Calculated properties

When Li4Sb3Br3 (Cm) is calculated with PBEsol, the unit cell volume is 556.5 Å³, the number of formula units Z is 2 and the volume per atom is 27.83 Å³. We ran MACE-MPA-0 (machine-learned potential) on Ba4TeSI2 (Cmmm) and found that its cell volume is 644.2 Å³, its number of formula units Z is 2 and its volume per atom is 40.26 Å³. We ran r²SCAN on Cd4Be3S6Se (R3m) and found that its unit cell volume (hexagonal axes) is 877.5 Å³ and its number of atoms in the cell is 42. We ran EAM (force field) on CuAu (Pm-3m) and found that its unit cell volume (2 atoms) is 28.99 Å³ and its volume per atom is 14.49 Å³. We ran MACE-MPA-0 (machine-learned potential) on Pb2TiZrO6 (P4mm) and found that its unit cell volume is 143.1 Å³, its number of atoms in the cell is 10 and its volume per atom is 14.31 Å³. We ran r2SCAN+rVV10 on UCuCsSe3 (Cmcm) and found that its conventional cell volume (Z = 4) is 694.3 Å³. When Ni2MnRhSe8 (C2/m) is calculated with r2SCAN+rVV10 (remark: not the ground state), the unit cell volume (24 atoms) is 459.6 Å³. We ran SevenNet-0 (machine-learned potential) on TiZr4S5 (C2/m) and found that its volume of the conventional unit cell is 383.5 Å³ and its number of atoms in the cell is 20.